Simulation summary

Crystal  Space group  System  measured  Method  Result
CaHf5Pd  P1  -  -  r2SCAN meta-GGA  formation energy -0.18 eV/atom
Rh3Te4  C2/m  (001) surface, ending in half a plane of Rh over Te  -  r2SCAN meta-GGA  work function 4.67 eV
C15 ZrFe2  Fd-3m  -  saturation moment per atom = 1.07 μB (C15, 4.2 K)  r2SCAN meta-GGA  net magnetic moment 1.17 μB/atom
CaMg4In15  P4/mmm  -  -  r2SCAN meta-GGA  interband ε2 (0.5 eV) 149; interband ε2 (0.75 eV) 140; interband ε2 (1 eV) 88; interband ε2 (1.25 eV) 49; interband ε2 (1.5 eV) 29; interband ε2 (2 eV) 14
SrNi2Cu3  P6/mmm  -  -  r2SCAN meta-GGA  formation energy -0.01 eV/atom
film of tetragonal Hf2Ge(211) on rhombohedral RbDyS2(0001)  -  -  -  r2SCAN+rVV10  shortest distance across 3.78 Å; interface dipole 2.38 eV
CdCeTlBr6  P-31c  -  -  r2SCAN+U  net magnetic moment 0.11 μB/atom
Na2VF5  C2/c  -  -  r2SCAN+U  net magnetic moment 0.00 μB/atom
AlHf4C2Sb  P-6m2  substitutional Bi impurity at the Sb site (Bi_Sb), 1/4 substitution  -  WC  density of states within about 0.4 eV of the Fermi level 0.376 states/eV per atom
I41/a BaAu2O4(100) on P63/mmc MoTe2(0001)  -  -  -  r2SCAN+rVV10 with HSE06 band edges  valence offset (film less substrate) -1.61 eV; conduction offset (film less substrate) 0.187 eV
SrMn(SeO3)2  P21/c  (011) surface, ending in O over Mn  -  r2SCAN+U  moment within spheres of topmost atoms (Mn) 4.11 μB
HgCuSBr  Pmma  -  -  r2SCAN+rVV10  field gradient Vzz (Cu) 6.45 ×10²¹ V/m²; field gradient's asymmetry (Cu) 0.32; quadrupole coupling size (Cu) 34.3 MHz; highest NQR line (Cu) 17.4 MHz; field gradient Vzz (S) -8.73 ×10²¹ V/m²; field gradient's asymmetry (S) 0.41
ZrAl3ZnN5  R3m  -  -  r2SCAN meta-GGA  bulk modulus 202 GPa
calcite-type GaBO3  -  -  -  r2SCAN meta-GGA  distance to the next valence band 0.00 eV
C9H14O6  P21  -  -  r2SCAN+rVV10  energy above hull 189 meV/atom; cohesive energy 4.61 eV/atom; density 1.62 g/cm³
HfAgCsTe3  P21/m  substitutional N impurity at the Te site (N_Te), 2e site (0.53, 0.25, 0.87)  -  HSE06 hybrid DFT  transition level above valence band (0/-1) 0.03 eV; transition level below conduction band (0/-1) 0.74 eV
Nb5ZrC4  C2/m  -  -  r2SCAN meta-GGA  mean Bader basin volume (Zr) 10.7 Å³; mean Bader basin volume (Nb) 15.3 Å³; mean Bader basin volume (C) 12.0 Å³
FrN2H5  Pnma  -  -  r2SCAN meta-GGA  mean electron effective mass 0.37 m_e
Ag2Au8NbTa  P4/mmm  -1.5% uniaxial strain parallel to [001]  -  PET-OMat-S (machine-learned potential)  volume 17.8 Å³/atom
Ba2CaCu2Si2  R-3m  -  -  r2SCAN+rVV10  barrier to sliding 0.09 meV/Å²; barrier to sliding, at the harder gap if there are two 0.09 meV/Å²
C22H20F4I2N4O2  P-1  -  -  r2SCAN+rVV10  nearest neighbours (H–N) 1.02 Å; nearest neighbours (C–H) 1.08 Å; nearest neighbours (C–O) 1.24 Å; nearest neighbours (C–N) 1.33 Å; nearest neighbours (C–F) 1.34 Å; nearest neighbours (C–C) 1.39 Å
Al4TaTi3  P4/mmm  substitutional Ga impurity at the Al site (Ga_Al) (next to 4 Al and 8 Ti), 1/16 substitution  -  r2SCAN-L  density of states within about 0.4 eV of the Fermi level 0.752 states/eV per atom
Al2GaV  I4/mmm  -  -  r2SCAN meta-GGA  states at the Fermi level 0.13 per eV per atom
Rh2Ca3P3  Cmcm  -  -  r2SCAN meta-GGA  states at the Fermi level 0.35 per eV per atom